Calculated properties

When LiAg3Te2 (C2/m) is calculated with r²SCAN, the Li-site V_zz is 0.06 ×10²¹ V/m², the EFG asymmetry (Li) is 0.64, the size of the Li NMR quadrupolar coupling C_Q is 0.058 MHz and the highest NQR transition frequency for Li is 0.031 MHz.